Calculated properties

Within r2SCAN, Ni2LaCa2 (#15) is found to have a reflectivity at 450 nm of 50 %, a reflectivity at 550 nm of 52 %, a reflectivity at 633 nm of 55 % and a reflectivity at 650 nm of 56 %.
Ir3Co3Mo2 (#187) was studied in r2SCAN, where its reflectivity at 450 nm equals 68 %, its reflectivity at 550 nm equals 66 %, its reflectivity at 633 nm equals 65 % and its reflectivity at 650 nm equals 64 %.
Within r2SCAN, Ta4AlC2 (Cmcm) is found to have a reflectivity at 450 nm of 47 %, a reflectivity at 550 nm of 52 %, a reflectivity at 633 nm of 53 % and a reflectivity at 650 nm of 53 %.
Within r2SCAN, Zn4Au2Y (#136) is found to have a reflectivity at 450 nm of 63 %, a reflectivity at 550 nm of 62 %, a reflectivity at 633 nm of 64 % and a reflectivity at 650 nm of 64 %.
Zn2AuLaGe (#44) was studied in r2SCAN, where its reflectivity at 450 nm equals 53 %, its reflectivity at 550 nm equals 52 %, its reflectivity at 633 nm equals 50 % and its reflectivity at 650 nm equals 51 %.
Within r2SCAN, TiP (#194) is found to have a reflectivity at 450 nm of 42 %, a reflectivity at 550 nm of 46 %, a reflectivity at 633 nm of 42 % and a reflectivity at 650 nm of 42 %.
Within r2SCAN, Ti3PdO (Pm-3m) is found to have a reflectivity at 450 nm of 40 %, a reflectivity at 550 nm of 59 %, a reflectivity at 633 nm of 53 % and a reflectivity at 650 nm of 54 %.
ordered Mg0.75Zn0.25Ga3 (#123) was studied in r2SCAN, where its reflectivity at 450 nm equals 89 %, its reflectivity at 550 nm equals 89 %, its reflectivity at 633 nm equals 90 % and its reflectivity at 650 nm equals 90 %.
Zn3PtNi2Hf3 (#189) was studied in r2SCAN, where its reflectivity at 450 nm equals 56 %, its reflectivity at 550 nm equals 56 %, its reflectivity at 633 nm equals 46 % and its reflectivity at 650 nm equals 43 %.
SnGa2Au3 (#51) was studied in r2SCAN, where its reflectivity at 450 nm equals 69 %, its reflectivity at 550 nm equals 70 %, its reflectivity at 633 nm equals 68 % and its reflectivity at 650 nm equals 69 %.
Within r2SCAN, PtRh6Mo2 (#69) is found to have a reflectivity at 450 nm of 72 %, a reflectivity at 550 nm of 73 %, a reflectivity at 633 nm of 73 % and a reflectivity at 650 nm of 73 %.
Within r2SCAN, GaNb5Sb2 (#140) is found to have a reflectivity at 450 nm of 51 %, a reflectivity at 550 nm of 54 %, a reflectivity at 633 nm of 57 % and a reflectivity at 650 nm of 57 %.
Zr6Ru5Ir (Immm) was studied in r2SCAN, where its reflectivity at 450 nm equals 47 %, its reflectivity at 550 nm equals 47 %, its reflectivity at 633 nm equals 52 % and its reflectivity at 650 nm equals 53 %.
Within r2SCAN+rVV10, BiLa4PS2 (#10) is found to have a reflectivity at 450 nm of 30 %, a reflectivity at 550 nm of 28 %, a reflectivity at 633 nm of 24 % and a reflectivity at 650 nm of 23 %.
In2La4C (#141) was studied in r2SCAN, where its reflectivity at 450 nm equals 52 %, its reflectivity at 550 nm equals 57 %, its reflectivity at 633 nm equals 58 % and its reflectivity at 650 nm equals 58 %.
Cu2RuMgY4 (#166) was studied in r2SCAN, where its reflectivity at 450 nm equals 48 %, its reflectivity at 550 nm equals 48 %, its reflectivity at 633 nm equals 50 % and its reflectivity at 650 nm equals 50 %.
Within r2SCAN, Ni2PtZn2 (C2/m) is found to have a reflectivity at 450 nm of 54 %, a reflectivity at 550 nm of 58 %, a reflectivity at 633 nm of 61 % and a reflectivity at 650 nm of 61 %.
Within r2SCAN+rVV10, BiSn2In (#123) is found to have a reflectivity at 450 nm of 83 %, a reflectivity at 550 nm of 78 %, a reflectivity at 633 nm of 81 % and a reflectivity at 650 nm of 82 %.
GaInBa (#129) was studied in r2SCAN, where its reflectivity at 450 nm equals 58 %, its reflectivity at 550 nm equals 65 %, its reflectivity at 633 nm equals 63 % and its reflectivity at 650 nm equals 63 %.
Within r2SCAN+rVV10, AuRhBa2N (#123) is found to have a reflectivity at 450 nm of 38 %, a reflectivity at 550 nm of 43 %, a reflectivity at 633 nm of 48 % and a reflectivity at 650 nm of 49 %.
Within r2SCAN+rVV10, Cu2SbTe2 (#194) is found to have a reflectivity at 450 nm of 68 %, a reflectivity at 550 nm of 65 %, a reflectivity at 633 nm of 65 % and a reflectivity at 650 nm of 66 %.
Within r2SCAN, Ga3Au2Y3 (#63) is found to have a reflectivity at 450 nm of 40 %, a reflectivity at 550 nm of 46 %, a reflectivity at 633 nm of 53 % and a reflectivity at 650 nm of 54 %.
Cu4TlSe3 (#123) was studied in r2SCAN, where its reflectivity at 450 nm equals 34 %, its reflectivity at 550 nm equals 30 %, its reflectivity at 633 nm equals 34 % and its reflectivity at 650 nm equals 34 %.
Within r2SCAN, In3PtPd2Y3 (#189) is found to have a reflectivity at 450 nm of 50 %, a reflectivity at 550 nm of 48 %, a reflectivity at 633 nm of 50 % and a reflectivity at 650 nm of 50 %.
Pd2ScSi2 (#139) was studied in r2SCAN, where its reflectivity at 450 nm equals 40 %, its reflectivity at 550 nm equals 54 %, its reflectivity at 633 nm equals 56 % and its reflectivity at 650 nm equals 58 %.
Pd2CaSb (#62) was studied in r2SCAN, where its reflectivity at 450 nm equals 48 %, its reflectivity at 550 nm equals 51 %, its reflectivity at 633 nm equals 50 % and its reflectivity at 650 nm equals 50 %.
PtCaSr2Ba (#123) was studied in r2SCAN, where its reflectivity at 450 nm equals 28 %, its reflectivity at 550 nm equals 64 %, its reflectivity at 633 nm equals 67 % and its reflectivity at 650 nm equals 66 %.
Within r2SCAN, Co3Fe5 (#65) is found to have a reflectivity at 450 nm of 53 %, a reflectivity at 550 nm of 52 %, a reflectivity at 633 nm of 54 % and a reflectivity at 650 nm of 54 %.
Within r2SCAN, PtCr4W (#216) is found to have a reflectivity at 450 nm of 62 %, a reflectivity at 550 nm of 64 %, a reflectivity at 633 nm of 63 % and a reflectivity at 650 nm of 64 %.
Within r2SCAN, Zn12Pd3Ni (#123) is found to have a reflectivity at 450 nm of 56 %, a reflectivity at 550 nm of 55 %, a reflectivity at 633 nm of 57 % and a reflectivity at 650 nm of 61 %.
TlSr2Na2 (#139) was studied in r2SCAN, where its reflectivity at 450 nm equals 53 %, its reflectivity at 550 nm equals 67 %, its reflectivity at 633 nm equals 72 % and its reflectivity at 650 nm equals 72 %.
PdIrNi6 (#123) was studied in r2SCAN, where its reflectivity at 450 nm equals 67 %, its reflectivity at 550 nm equals 71 %, its reflectivity at 633 nm equals 71 % and its reflectivity at 650 nm equals 70 %.